Within HSE06 with spin–orbit coupling, electrons in Ag2HgGeTe2Se2 (C2) is found to have an absolute Seebeck coefficient S(T = 900 K) at doping level N = 1e+18 cm⁻³ of -252 uV/K, an absolute Seebeck coefficient S(T = 900 K) at doping level N = 1e+19 cm⁻³ of -205 uV/K and an absolute Seebeck coefficient S(T = 900 K) at doping level N = 1e+20 cm⁻³ of -134 uV/K.
Valence-band holes in IrGa2 (Cmcm) was studied in r2SCAN with spin–orbit coupling (remark: The undoped crystal's own electrons and holes change the coefficient by 10 μV/K or more up to 10²¹ per cm³ at 300 K, up to 10²¹ at 600 K and up to 10²¹ at 900 K, and the second set's often at heavier doping and lower temperature too. Those values hang on the overlap, and on giving electrons and holes the same relaxation time. HSE06 gives these bands no gap), where its absolute Seebeck coefficient S(T = 900 K) at doping level N = 1e+18 cm⁻³ equals 4 uV/K, its absolute Seebeck coefficient S(T = 900 K) at doping level N = 1e+19 cm⁻³ equals 4 uV/K, its absolute Seebeck coefficient S(T = 900 K) at doping level N = 1e+20 cm⁻³ equals 4 uV/K and its absolute Seebeck coefficient S(T = 900 K) at doping level N = 1e+21 cm⁻³ equals 1 uV/K.
Valence-band holes in Tl4GeS4 (Cc) was studied in r2SCAN with spin–orbit coupling, where its absolute Seebeck coefficient S(T = 900 K) at doping level N = 1e+18 cm⁻³ equals 741 uV/K, its absolute Seebeck coefficient S(T = 900 K) at doping level N = 1e+19 cm⁻³ equals 543 uV/K, its absolute Seebeck coefficient S(T = 900 K) at doping level N = 1e+20 cm⁻³ equals 344 uV/K and its absolute Seebeck coefficient S(T = 900 K) at doping level N = 1e+21 cm⁻³ equals 143 uV/K.
Within HSE06 with spin–orbit coupling, holes in Ag2CuPS4 (I-4) is found to have an absolute Seebeck coefficient S(T = 900 K) at doping level N = 1e+18 cm⁻³ of 816 uV/K, an absolute Seebeck coefficient S(T = 900 K) at doping level N = 1e+19 cm⁻³ of 618 uV/K, an absolute Seebeck coefficient S(T = 900 K) at doping level N = 1e+20 cm⁻³ of 420 uV/K and an absolute Seebeck coefficient S(T = 900 K) at doping level N = 1e+21 cm⁻³ of 227 uV/K.
Within HSE06 with spin–orbit coupling, mobile electrons in Ca2Sb (I4/mmm) is found to have an absolute Seebeck coefficient S(T = 900 K) at doping level N = 1e+18 cm⁻³ of -188 uV/K, an absolute Seebeck coefficient S(T = 900 K) at doping level N = 1e+19 cm⁻³ of -218 uV/K, an absolute Seebeck coefficient S(T = 900 K) at doping level N = 1e+20 cm⁻³ of -226 uV/K and an absolute Seebeck coefficient S(T = 900 K) at doping level N = 1e+21 cm⁻³ of -90 uV/K.
Within r2SCAN with spin–orbit coupling, valence-band holes in ordered Mg0.5Zn0.5Te (Cm) is found to have an absolute Seebeck coefficient S(T = 900 K) at doping level N = 1e+18 cm⁻³ of 654 uV/K, an absolute Seebeck coefficient S(T = 900 K) at doping level N = 1e+19 cm⁻³ of 457 uV/K, an absolute Seebeck coefficient S(T = 900 K) at doping level N = 1e+20 cm⁻³ of 264 uV/K and an absolute Seebeck coefficient S(T = 900 K) at doping level N = 1e+21 cm⁻³ of 99 uV/K.
Valence-band holes in zinc silicate (I-42d) was studied in r2SCAN with spin–orbit coupling (remark: The holes are so heavy that they may hop rather than move in bands, which the calculation assumes), where its absolute Seebeck coefficient S(T = 900 K) at doping level N = 1e+18 cm⁻³ equals 884 uV/K, its absolute Seebeck coefficient S(T = 900 K) at doping level N = 1e+19 cm⁻³ equals 686 uV/K, its absolute Seebeck coefficient S(T = 900 K) at doping level N = 1e+20 cm⁻³ equals 488 uV/K and its absolute Seebeck coefficient S(T = 900 K) at doping level N = 1e+21 cm⁻³ equals 289 uV/K.
Within HSE06 with spin–orbit coupling, holes in TeSe2 (R-3m) is found to have an absolute Seebeck coefficient S(T = 900 K) at doping level N = 1e+18 cm⁻³ of -22 uV/K, an absolute Seebeck coefficient S(T = 900 K) at doping level N = 1e+19 cm⁻³ of 92 uV/K, an absolute Seebeck coefficient S(T = 900 K) at doping level N = 1e+20 cm⁻³ of 358 uV/K and an absolute Seebeck coefficient S(T = 900 K) at doping level N = 1e+21 cm⁻³ of 197 uV/K.
Within r2SCAN with spin–orbit coupling, valence-band holes in Bi6GeSe10 (R-3m) (remark: The undoped crystal's own electrons and holes change the coefficient by 10 μV/K or more up to 10¹⁸ per cm³ at 300 K, up to 10¹⁹ at 600 K and up to 10²⁰ at 900 K, and the second set's often at heavier doping and lower temperature too. Those values, of which some even have their sign reversed, hang on the gap, and on giving electrons and holes the same relaxation time. r2SCAN usually makes a gap too narrow. HSE06 gives these bands a gap of 0.18 eV) is found to have an absolute Seebeck coefficient S(T = 900 K) at doping level N = 1e+20 cm⁻³ of 204 uV/K and an absolute Seebeck coefficient S(T = 900 K) at doping level N = 1e+21 cm⁻³ of 124 uV/K.
Within HSE06 with spin–orbit coupling, mobile electrons in BaSr2Sc2O6 (I4/mmm) is found to have an absolute Seebeck coefficient S(T = 900 K) at doping level N = 1e+18 cm⁻³ of -635 uV/K, an absolute Seebeck coefficient S(T = 900 K) at doping level N = 1e+19 cm⁻³ of -436 uV/K, an absolute Seebeck coefficient S(T = 900 K) at doping level N = 1e+20 cm⁻³ of -238 uV/K and an absolute Seebeck coefficient S(T = 900 K) at doping level N = 1e+21 cm⁻³ of -60 uV/K.
Within r2SCAN with spin–orbit coupling, electrons in Be2PN3 (Cmc21) is found to have an absolute Seebeck coefficient S(T = 900 K) at doping level N = 1e+18 cm⁻³ of -623 uV/K, an absolute Seebeck coefficient S(T = 900 K) at doping level N = 1e+19 cm⁻³ of -427 uV/K, an absolute Seebeck coefficient S(T = 900 K) at doping level N = 1e+20 cm⁻³ of -252 uV/K and an absolute Seebeck coefficient S(T = 900 K) at doping level N = 1e+21 cm⁻³ of -143 uV/K.
Within r2SCAN with spin–orbit coupling, valence-band holes in SrCuScTe2S (Cmcm) (remark: The undoped crystal's own electrons and holes change the coefficient by 10 μV/K or more up to 10¹⁸ per cm³ at 600 K and up to 10¹⁹ at 900 K, and the second set's often at heavier doping and lower temperature too. Those values hang on the gap, and on giving electrons and holes the same relaxation time. r2SCAN usually makes a gap too narrow. HSE06 gives these bands a gap of 0.90 eV) is found to have an absolute Seebeck coefficient S(T = 900 K) at doping level N = 1e+18 cm⁻³ of 73 uV/K, an absolute Seebeck coefficient S(T = 900 K) at doping level N = 1e+19 cm⁻³ of 310 uV/K, an absolute Seebeck coefficient S(T = 900 K) at doping level N = 1e+20 cm⁻³ of 217 uV/K and an absolute Seebeck coefficient S(T = 900 K) at doping level N = 1e+21 cm⁻³ of 90 uV/K.
Within r2SCAN with spin–orbit coupling, electrons in KNaS (Pnma) is found to have an absolute Seebeck coefficient S(T = 900 K) at doping level N = 1e+18 cm⁻³ of -489 uV/K, an absolute Seebeck coefficient S(T = 900 K) at doping level N = 1e+19 cm⁻³ of -294 uV/K and an absolute Seebeck coefficient S(T = 900 K) at doping level N = 1e+20 cm⁻³ of -122 uV/K.
Holes in KTbGeS4 (P21) was studied in HSE06, where its absolute Seebeck coefficient S(T = 900 K) at doping level N = 1e+18 cm⁻³ equals 704 uV/K, its absolute Seebeck coefficient S(T = 900 K) at doping level N = 1e+19 cm⁻³ equals 506 uV/K, its absolute Seebeck coefficient S(T = 900 K) at doping level N = 1e+20 cm⁻³ equals 310 uV/K and its absolute Seebeck coefficient S(T = 900 K) at doping level N = 1e+21 cm⁻³ equals 134 uV/K.
Within HSE06 with spin–orbit coupling, mobile electrons in defect chalcopyrite zinc thiogallate is found to have an absolute Seebeck coefficient S(T = 900 K) at doping level N = 1e+18 cm⁻³ of -465 uV/K, an absolute Seebeck coefficient S(T = 900 K) at doping level N = 1e+19 cm⁻³ of -272 uV/K and an absolute Seebeck coefficient S(T = 900 K) at doping level N = 1e+20 cm⁻³ of -120 uV/K.
Mobile electrons in BaGa4O7 (P63/m) was studied in r2SCAN with spin–orbit coupling, where its absolute Seebeck coefficient S(T = 900 K) at doping level N = 1e+18 cm⁻³ equals -492 uV/K, its absolute Seebeck coefficient S(T = 900 K) at doping level N = 1e+19 cm⁻³ equals -297 uV/K and its absolute Seebeck coefficient S(T = 900 K) at doping level N = 1e+20 cm⁻³ equals -125 uV/K.
Within r2SCAN with spin–orbit coupling, electrons in Ba2NF (R-3m) (remark: The undoped crystal's own electrons and holes change the coefficient by 10 μV/K or more up to 10¹⁸ per cm³ at 900 K, and the second set's often at heavier doping and lower temperature too. Those values hang on the gap, and on giving electrons and holes the same relaxation time. r2SCAN usually makes a gap too narrow. HSE06 gives these bands a gap of 1.89 eV) is found to have an absolute Seebeck coefficient S(T = 900 K) at doping level N = 1e+18 cm⁻³ of -635 uV/K, an absolute Seebeck coefficient S(T = 900 K) at doping level N = 1e+19 cm⁻³ of -472 uV/K, an absolute Seebeck coefficient S(T = 900 K) at doping level N = 1e+20 cm⁻³ of -277 uV/K and an absolute Seebeck coefficient S(T = 900 K) at doping level N = 1e+21 cm⁻³ of -110 uV/K.
Within r2SCAN with spin–orbit coupling, valence-band holes in Cd2ZnTe3 (Cc) is found to have an absolute Seebeck coefficient S(T = 900 K) at doping level N = 1e+18 cm⁻³ of 618 uV/K, an absolute Seebeck coefficient S(T = 900 K) at doping level N = 1e+19 cm⁻³ of 422 uV/K, an absolute Seebeck coefficient S(T = 900 K) at doping level N = 1e+20 cm⁻³ of 232 uV/K and an absolute Seebeck coefficient S(T = 900 K) at doping level N = 1e+21 cm⁻³ of 85 uV/K.
Within HSE06 with spin–orbit coupling, valence-band holes in LiN3·H2O (P63/mcm) is found to have an absolute Seebeck coefficient S(T = 900 K) at doping level N = 1e+18 cm⁻³ of 736 uV/K, an absolute Seebeck coefficient S(T = 900 K) at doping level N = 1e+19 cm⁻³ of 538 uV/K, an absolute Seebeck coefficient S(T = 900 K) at doping level N = 1e+20 cm⁻³ of 342 uV/K and an absolute Seebeck coefficient S(T = 900 K) at doping level N = 1e+21 cm⁻³ of 160 uV/K.
Within HSE06 with spin–orbit coupling, mobile electrons in Ba6ZrO8 (Fm-3m) is found to have an absolute Seebeck coefficient S(T = 900 K) at doping level N = 1e+18 cm⁻³ of -689 uV/K, an absolute Seebeck coefficient S(T = 900 K) at doping level N = 1e+19 cm⁻³ of -492 uV/K, an absolute Seebeck coefficient S(T = 900 K) at doping level N = 1e+20 cm⁻³ of -303 uV/K and an absolute Seebeck coefficient S(T = 900 K) at doping level N = 1e+21 cm⁻³ of -146 uV/K.
Electrons in Ca2BiGaO6 (P21/c) was studied in r2SCAN with spin–orbit coupling, where its absolute Seebeck coefficient S(T = 900 K) at doping level N = 1e+18 cm⁻³ equals -580 uV/K, its absolute Seebeck coefficient S(T = 900 K) at doping level N = 1e+19 cm⁻³ equals -383 uV/K, its absolute Seebeck coefficient S(T = 900 K) at doping level N = 1e+20 cm⁻³ equals -196 uV/K and its absolute Seebeck coefficient S(T = 900 K) at doping level N = 1e+21 cm⁻³ equals -66 uV/K.
Within HSE06 with spin–orbit coupling, mobile electrons in Al2GeSe (I-42d) is found to have an absolute Seebeck coefficient S(T = 900 K) at doping level N = 1e+18 cm⁻³ of -610 uV/K, an absolute Seebeck coefficient S(T = 900 K) at doping level N = 1e+19 cm⁻³ of -413 uV/K, an absolute Seebeck coefficient S(T = 900 K) at doping level N = 1e+20 cm⁻³ of -226 uV/K and an absolute Seebeck coefficient S(T = 900 K) at doping level N = 1e+21 cm⁻³ of -93 uV/K.
Within HSE06 with spin–orbit coupling, mobile electrons in CaSi2O5 (P-1) is found to have an absolute Seebeck coefficient S(T = 900 K) at doping level N = 1e+18 cm⁻³ of -536 uV/K, an absolute Seebeck coefficient S(T = 900 K) at doping level N = 1e+19 cm⁻³ of -339 uV/K and an absolute Seebeck coefficient S(T = 900 K) at doping level N = 1e+20 cm⁻³ of -157 uV/K.
Electrons in ZnV2O6 (Pbcn) was studied in r2SCAN with spin–orbit coupling, where its absolute Seebeck coefficient S(T = 900 K) at doping level N = 1e+18 cm⁻³ equals -851 uV/K, its absolute Seebeck coefficient S(T = 900 K) at doping level N = 1e+19 cm⁻³ equals -653 uV/K, its absolute Seebeck coefficient S(T = 900 K) at doping level N = 1e+20 cm⁻³ equals -455 uV/K and its absolute Seebeck coefficient S(T = 900 K) at doping level N = 1e+21 cm⁻³ equals -259 uV/K.
Within HSE06 with spin–orbit coupling, electrons in Zr2NiP2 (P63/mmc) is found to have an absolute Seebeck coefficient S(T = 900 K) at doping level N = 1e+18 cm⁻³ of -24 uV/K, an absolute Seebeck coefficient S(T = 900 K) at doping level N = 1e+19 cm⁻³ of -24 uV/K, an absolute Seebeck coefficient S(T = 900 K) at doping level N = 1e+20 cm⁻³ of -26 uV/K and an absolute Seebeck coefficient S(T = 900 K) at doping level N = 1e+21 cm⁻³ of -38 uV/K.
Within r2SCAN with spin–orbit coupling, valence-band holes in Sr2LaTaN4 (Pmn21) is found to have an absolute Seebeck coefficient S(T = 900 K) at doping level N = 1e+18 cm⁻³ of 763 uV/K, an absolute Seebeck coefficient S(T = 900 K) at doping level N = 1e+19 cm⁻³ of 565 uV/K, an absolute Seebeck coefficient S(T = 900 K) at doping level N = 1e+20 cm⁻³ of 367 uV/K and an absolute Seebeck coefficient S(T = 900 K) at doping level N = 1e+21 cm⁻³ of 179 uV/K.
Mobile electrons in ordered Mg0.25Cd0.75Te (Amm2) was studied in r2SCAN with spin–orbit coupling, where its absolute Seebeck coefficient S(T = 900 K) at doping level N = 1e+18 cm⁻³ equals -373 uV/K, its absolute Seebeck coefficient S(T = 900 K) at doping level N = 1e+19 cm⁻³ equals -189 uV/K and its absolute Seebeck coefficient S(T = 900 K) at doping level N = 1e+20 cm⁻³ equals -70 uV/K.
Within r2SCAN with spin–orbit coupling, valence-band holes in CsNaSe (P4/nmm) is found to have an absolute Seebeck coefficient S(T = 900 K) at doping level N = 1e+18 cm⁻³ of 743 uV/K, an absolute Seebeck coefficient S(T = 900 K) at doping level N = 1e+19 cm⁻³ of 545 uV/K, an absolute Seebeck coefficient S(T = 900 K) at doping level N = 1e+20 cm⁻³ of 351 uV/K and an absolute Seebeck coefficient S(T = 900 K) at doping level N = 1e+21 cm⁻³ of 188 uV/K.
Within r2SCAN with spin–orbit coupling, mobile electrons in Ba2NbN3 (C2/c) is found to have an absolute Seebeck coefficient S(T = 900 K) at doping level N = 1e+18 cm⁻³ of -668 uV/K, an absolute Seebeck coefficient S(T = 900 K) at doping level N = 1e+19 cm⁻³ of -470 uV/K, an absolute Seebeck coefficient S(T = 900 K) at doping level N = 1e+20 cm⁻³ of -276 uV/K and an absolute Seebeck coefficient S(T = 900 K) at doping level N = 1e+21 cm⁻³ of -124 uV/K.
Mobile electrons in La2AgGaS5 (Cmc21) was studied in r2SCAN with spin–orbit coupling, where its absolute Seebeck coefficient S(T = 900 K) at doping level N = 1e+18 cm⁻³ equals -638 uV/K, its absolute Seebeck coefficient S(T = 900 K) at doping level N = 1e+19 cm⁻³ equals -440 uV/K, its absolute Seebeck coefficient S(T = 900 K) at doping level N = 1e+20 cm⁻³ equals -243 uV/K and its absolute Seebeck coefficient S(T = 900 K) at doping level N = 1e+21 cm⁻³ equals -75 uV/K.
Within HSE06, valence-band holes in KPrTe2 (R-3m) is found to have an absolute Seebeck coefficient S(T = 900 K) at doping level N = 1e+18 cm⁻³ of 656 uV/K, an absolute Seebeck coefficient S(T = 900 K) at doping level N = 1e+19 cm⁻³ of 458 uV/K, an absolute Seebeck coefficient S(T = 900 K) at doping level N = 1e+20 cm⁻³ of 266 uV/K and an absolute Seebeck coefficient S(T = 900 K) at doping level N = 1e+21 cm⁻³ of 113 uV/K.
Valence-band holes in tungsten aluminum boride MAB phase was studied in HSE06 with spin–orbit coupling, where its absolute Seebeck coefficient S(T = 900 K) at doping level N = 1e+18 cm⁻³ equals -26 uV/K, its absolute Seebeck coefficient S(T = 900 K) at doping level N = 1e+19 cm⁻³ equals -26 uV/K, its absolute Seebeck coefficient S(T = 900 K) at doping level N = 1e+20 cm⁻³ equals -25 uV/K and its absolute Seebeck coefficient S(T = 900 K) at doping level N = 1e+21 cm⁻³ equals -13 uV/K.